Computed values

YNi4ZnAl2 (R-3m)
functional: r²SCAN
resistivity–mean free path product along the worst axis: 20.9 ×10⁻¹⁶ Ω m²

Y₂CoCdC (P4/mmm, No. 123)
functional: r²SCAN
resistivity–mean free path product along the worst axis: 23.7 ×10⁻¹⁶ Ω m²